DFT results

[HISS] AgPdCaBa (C2): unit cell volume (8 atoms) = 241.7 Å³
[PBEsol] BiInRb2Br6 (R3): volume of the conventional unit cell (hexagonal axes, 30 atoms) = 1165 Å³, volume per atom = 38.84 Å³
[LDA+SOC] B2 TiRu (Pm-3m): volume of the unit cell = 27.65 Å³, number of atoms in the cell = 2
[LDA] TiMoSe4 (Cmmm): unit cell volume = 256.6 Å³, number of formula units Z = 2
[r2SCAN] Ni6Ca (I4/mmm): cell volume (14 atoms) = 176.3 Å³, volume per atom = 12.59 Å³
[PBEsol] Hf3C2Sb2 (P-3m1): conventional cell volume = 131.1 Å³, number of atoms in the cell = 7
[BLYP] RuGeSi (P4/nmm): cell volume V (Z = 2) = 100.5 Å³, volume per atom = 16.75 Å³
[HSE06] AgYSeTe (R-3m): cell volume (hexagonal axes, 24 atoms) = 654.7 Å³
[r2SCAN] ZrCu2Se2Te (Imm2): unit cell volume (12 atoms) = 297.3 Å³
[r2SCAN+rVV10] Li2GeF6 (lithium hexafluorogermanate) (P-31m): conventional cell volume = 98.82 Å³, number of formula units Z = 1, volume per atom = 10.98 Å³
[PBEsol] AlNiAg2Te4 (C2): unit cell volume (16 atoms) = 444.9 Å³
[r2SCAN+rVV10] W3Ta2Ge2Si8 (I4/mmm): volume of the conventional unit cell = 421.8 Å³, number of atoms in the cell = 30
[MACE-MPA-0 (machine-learned potential)] MoCrN2 (R-3m) (remark: not the ground state; doubtful: it relaxed to a cell whose proportions differ from the given one's by over 8%): conventional cell volume (hexagonal axes) = 115.5 Å³, number of formula units Z = 3
[PBEsol] SnPbAl2O6 (P4/mmm): conventional cell volume (10 atoms) = 136.3 Å³
[PBEsol] FeGa3 (iron trigallide) (P42/mnm): volume of the conventional unit cell (Z = 4) = 246.4 Å³
[PET-OMat-S (machine-learned potential)] SnAu3Ag (Cm): volume of the conventional unit cell = 191.4 Å³, number of atoms in the cell = 10
[WC] NiAu2Fe (P4/mmm): unit cell volume (Z = 1) = 57.23 Å³, volume per atom = 14.31 Å³
[LDA] orthorhombic perovskite neodymium gallate: volume of the conventional unit cell (Z = 4) = 223.6 Å³
[mBEEF] CuPdZnGa (F-43m): unit-cell volume = 214.8 Å³, number of formula units Z = 4, volume per atom = 13.43 Å³
[PET-OMat-S (machine-learned potential)] Na2Zn2GeSn (P-6m2): conventional cell volume = 126.9 Å³, number of atoms in the cell = 6
[r2SCAN] Zn4CdS5 (Imm2): unit cell volume (20 atoms) = 412.2 Å³
[PBE+U] Pb4Fe7V2O17 (P1): unit cell volume = 401.1 Å³, number of atoms in the cell = 30, volume per atom = 13.37 Å³
[MS0] K2SBrCl5 (I4mm): volume of the unit cell = 487.6 Å³, number of formula units Z = 2, volume per atom = 27.09 Å³
[r2SCAN] AgPSe (Pnma): volume of the unit cell (12 atoms) = 273.7 Å³, volume per atom = 22.81 Å³